rhombohedral BiK<sub>2</sub>Se<sub>6</sub>Ta in R3 | r2SCAN meta-GGA (remark: doubtful: the cells may differ in a second way, such as a distortion that only some of them made, so their differences needn't come from the stated change) | volume of the conventional unit cell (hexagonal axes, Z = 3) 895.5 Å³
orthorhombic AgCd<sub>6</sub>Pt in Amm2 | DFT-LDA | volume of the unit cell (16 atoms) 307.0 Å³
monoclinic AsIn<sub>4</sub>NPSb in Cm | HSE06 hybrid DFT | cell volume (16 atoms) 403.6 Å³ | volume per atom 25.23 Å³
monoclinic Na<sub>4</sub>NiO<sub>8</sub>Sb<sub>2</sub> in P2<sub>1</sub>/c | r²SCAN+U | conventional cell volume 953.4 Å³ | number of formula units Z 4